DFT results

[r2SCAN] Ga₂SnO₄ (gallium tin oxide) (space group Ama2, no. 40): root-mean-square displacement of gallium atoms along a at 298 K = 0.093 Å, b-axis RMS displacement of Ga at 298 K = 0.097 Å, √⟨u_c²⟩ of Ga at 298 K = 0.079 Å, root-mean-square displacement of tin atoms along a at 298 K = 0.110 Å, b-axis RMS displacement of Sn at 298 K = 0.095 Å, √⟨u_c²⟩ of Sn at 298 K = 0.105 Å
[r2SCAN+U] FeLi₄O₁₂SbW₂ (space group P1, no. 1): net spin moment = 0.00 μB per atom
[r2SCAN + spin-orbit coupling] Cr₃NiB₂ (chromium nickel boride) (space group Fmm2, no. 42): orbital moment per Ni atom (M ∥ a) = 0.003 μB, Ni orbital moment for magnetization along the c axis = 0.009 μB
[r2SCAN] Cr-Pd-Ga compound CrPd₉Ga₂ (space group P4/mmm, no. 123): elastic shear modulus = 50.1 GPa, Young's modulus (Y) = 137 GPa, Poisson ratio (ν) = 0.37, ρ = 10.8 g/cc, bulk modulus of elasticity = 173 GPa, universal elastic anisotropy (AU) = 1.6
[r2SCAN+rVV10] BeCl₆GeNa₂ (space group R3, no. 146): E_above_hull = 44 meV per atom, cohesive energy = 3.43 eV atom⁻¹, ρ = 2.32 g/cc
[r2SCAN+rVV10] AuSO₄ (gold(II) sulfate) (space group Pbca, no. 61): phonon cut-off frequency ν_max = 1330 cm⁻¹
[HSE06] Ag2ZnSnTe4 (space group I-4), Sb on Sn's site: transition level ε(+/0) measured from the VBM = 0.43 eV, transition level ε(+/0) measured down from the CBM = 0.45 eV
[r2SCAN] ScPdCuSi₂ (scandium palladium copper silicide) (space group I4̄m2, no. 119): electronic DOS at the Fermi energy = 0.31 per eV per atom
[r2SCAN+rVV10] TlTmSe₂ (thallium thulium selenide) (space group R3̄m, no. 166), (101̄4) surface plane, Se-terminated, with TlTm beneath, from the bulk band edges (remark: 4f levels left out): CBM depth below vacuum = 2.86 eV
[HSE06] RbKCuCl4 (space group P21/m): calculated direct gap Eg^dir = 2.46 eV
[PBEsol] LiNbFe₂P₂ (lithium niobium iron phosphide) (space group Pmma, no. 51): elastic shear modulus = 92 GPa, Young's modulus (Y) = 234 GPa
[r2SCAN] MnPt (platinum manganese) (space group P4/mmm, no. 123): total DOS at the Fermi energy calculated with SOC = 0.09 per eV per atom, atomisation energy per atom including spin-orbit effects = 4.93 eV atom⁻¹